Q: What does DFT-r2SCAN give for a (010)-oriented Ta2Au surface (Fmmm, #69) (slab thickness = 10.6 Å)?
A: The mean nearest-neighbour distance is 2.797 angstrom, the slab thickness d between the centres of the outermost atoms is 8.605 angstrom and the shortest interatomic distance is 2.770 angstrom.

Task: estimate the DFT-r2SCAN result for LaYAg2 (P4/mmm).
Answer: electric field gradient (EFG) Vzz at silver nuclei 4.95 ×10²¹ V/m² and EFG asymmetry parameter η at the Ag site 0.99

Task: estimate the DFT-r2SCAN result for Sr2InTiS5 (Cmc2_1, #36).
Answer: stiffness matrix element C11 111 GPa, stiffness matrix element C12 26.8 GPa, stiffness matrix element C13 31.3 GPa, stiffness matrix element C22 72.4 GPa, stiffness matrix element C23 35.4 GPa and stiffness matrix element C33 75.6 GPa

Q: What does BEEF-vdW give for VMoSi2Ge2 (Aem2)?
A: The ΔHf is -0.23 eV per atom.

Task: estimate the DFT-r2SCAN result for the (01-12) surface of Ba2Cu2IrO6 (R-3m) (ending in BaO over Cu).
Answer: Ir magnetic moment (topmost sites, within atomic spheres) 0.64 μ_B

Task: estimate the DFT-r2SCAN result for Ga2HfO5 (P2_1/c, #14).
Answer: volumetric mass density 7.97 g cm⁻³, E_compound − E_competing phases 61 meV atom⁻¹ and cohesion energy 5.95 eV per atom

Q: What does MS-PBEl give for Ca4BiSe2I (I4/mmm)?
A: The calculated bandgap is 1.44 eV.

Q: What does r2SCAN+U+rVV10 give for Rb2AgCrCl6 (P-3m1, #164)?
A: The effective mass of conduction electrons within the a–b plane is 2.4 m₀.

Task: estimate the DFT-r2SCAN result for W2Ru5SiB2 (P4/mbm, #127).
Answer: bulk modulus B 332 GPa

Q: What does r2SCAN shifted to the HSE06 gap give for Li4RaAs2 (R-3m, #166)?
A: The calculated E_onset − Eg is 0.54 eV, the absorption threshold for vertical transitions at α = 10 μm⁻¹ is 2.00 eV, the direct-transition absorption coefficient α(589 nm) is 12 per μm and the ideal solar cell efficiency η (thickness L = 0.5 μm, direct absorption) is 18.8 %.

Q: What does DD-RSH-CAM give for S on Te's site in Sn2TeS3 (C2/m) (remark: further charges may be stable)?
A: The (+2/0) CTL above the VBM is 0.15 eV and the (+2/0) CTL below the CBM is 1.08 eV.

Task: estimate the r2SCAN+rVV10 result for C24H22Cl2N4O6 (P-1, #2).
Answer: Pugh's ratio B/G 3.39, compressional wave velocity 3.85 km/s, shear wave velocity 1.77 km/s, average speed of sound 1.99 km/s, Debye temperature 281 K and κph,min 0.92 W m⁻¹ K⁻¹

Task: estimate the DFT-r2SCAN result for β-silver vanadium trioxide (Cm, #8).
Answer: electron mass 6° off the ab-plane normal 2.7 m₀, electron effective mass along b 3.5 m₀ and me* (6° from [100]) 13 m₀

Q: What does r2SCAN+rVV10 give for C2H6BF4N5 (P-1)?
A: The distance to the convex hull is 81 meV atom⁻¹, the cohesion energy is 4.57 eV per atom and the volumetric mass density is 1.93 g cm⁻³.

Task: estimate the r2SCAN shifted to the HSE06 gap result for TlFeVSe3 (P2_1/m, #11).
Answer: calculated E_onset − Eg 0.09 eV, absorption threshold for vertical transitions at α = 10 μm⁻¹ 1.32 eV, direct-transition absorption coefficient α(589 nm) 17 per μm and ideal solar cell efficiency η (thickness L = 0.5 μm, direct absorption) 23.8 %

Task: estimate the PET-OMAD-S (machine-learned potential) result for CsSrAs (P4/nmm) (remark: without LO-TO splitting).
Answer: maximum zone-center phonon frequency (no LO-TO splitting) 154 1/cm

Q: What does r2SCAN+rVV10 with HSE06 band edges give for F on S's site in MoSeS (P-3m1)?
A: The E_ZPL (electron capture, initial charge +1) is 0.77 eV, the reorganization energy for electron capture by the q = +1 defect is 0.23 eV, the average phonon energy for electron capture in charge state +1 is 20 meV, the lower limit of the Huang-Rhys parameter for electron capture at q = +1 is 11.8, the classical energy barrier to non-radiative electron capture by the defect in charge state +1 is 0.30 eV and the peak emission energy Eem for electron capture at charge +1 (if radiative) is 0.53 eV.

Q: What does DD-RSH-CAM with spin-orbit coupling give for K5Bi4InSe2S8 (R-3m, #166)?
A: The calculated bandgap is 1.70 eV.

Q: What does DFT-r2SCAN give for a (10-10)-oriented Ti2Al surface (P-62m, #189) (slab thickness = 4.3 Å)?
A: The surface energy σ is 1.83 J m-2.

Task: estimate the r2SCAN+U result for CaMn2F6 (P42/mnm).
Answer: Néel temperature 18 K, mean-field ordering temperature 43 K, Weiss temperature -42 K, energy span of the magnon dispersion 4.4 meV and largest spin-wave velocity 1.7 km/s

Task: estimate the DFT-r2SCAN result for CaIn2F8 (C2/m).
Answer: total magnetic moment per atom 0.00 μB/atom

Q: What does r2SCAN+rVV10 give for SrAsSe3 (P21/c)?
A: The distance to the convex hull is 13 meV atom⁻¹, the cohesion energy is 3.64 eV per atom and the volumetric mass density is 4.77 g cm⁻³.

Q: What does r2SCAN+rVV10 give for amorphous GeTeSe (atomic ratio Ge:Te:Se = 33:61:6) (remark: a learned potential made the glass; its conductivities tend to be high)?
A: The Cahill–Pohl κ_min at room temperature is 0.26 W m⁻¹ K⁻¹, the κ_min (Cahill-Pohl, high-T limit) is 0.26 W m⁻¹ K⁻¹, the longitudinal sound velocity is 2.29 km/s and the transverse sound velocity vt is 1.27 km/s.

Q: What does r2SCAN+U+rVV10 give for InCrSn2Cl8 (P-1, #2)?
A: The mean Bader effective charge QB of In is 0.84 e, the mean Bader effective charge QB of Cr is 1.65 e, the mean Bader effective charge QB of Sn is 1.35 e and the mean Bader effective charge QB of Cl is -0.65 e.

Task: estimate the DFT-r2SCAN result for Ti5CrIr4 (P4/mmm).
Answer: mean Bader effective charge QB of Ti 1.43 e, mean Bader effective charge QB of Cr -0.73 e and mean Bader effective charge QB of Ir -1.61 e

Task: estimate the r2SCAN+rVV10 result for rhodium(IV) fluoride (Cmmm, #65).
Answer: avg. Bader vol. (Rh) 10.7 Å3 and avg. Bader vol. (F) 12.7 Å3

Q: What does r2SCAN+rVV10 with HSE06 band edges give for a CdBr2/MoSi2N4 van der Waals heterostructure?
A: The Ec(CdBr2) - Ec(MoSi2N4) is 0.0191 eV.

Task: estimate the DFT-PBEsol result for MnFe2ZnN (P4/mmm, #123) (+2% equibiaxial strain in (110)).
Answer: total magnetic moment per atom 0.78 μB/atom

Q: What does DFT-r2SCAN give for Li10N3Br (P-6m2, #187) (-1% equibiaxial strain in (0001))?
A: The calculated direct gap Eg,dir is 2.177 eV.

Task: estimate the HSE06+SOC result for electrons in Ba2ZnBiP (P21/m).
Answer: S (900 K, doping 1e+18 cm⁻³) 42 μV/K, S (900 K, doping 1e+19 cm⁻³) -431 μV/K, S (900 K, doping 1e+20 cm⁻³) -311 μV/K and S (900 K, doping 1e+21 cm⁻³) -127 μV/K

Task: estimate the DFT-r2SCAN result for TiNi3Zn2 (P4/mmm, #123).
Answer: absolute value of the nuclear quadrupole coupling constant of zinc 1.18 MHz and highest ν_NQR(Zn) 0.353 MHz

Q: What does SevenNet-l3i5 (machine-learned potential) give for Sc3RhIr2Ge3 (Amm2, #38) (remark: without LO-TO splitting)?
A: The maximum zone-center phonon frequency (no LO-TO splitting) is 258 1/cm.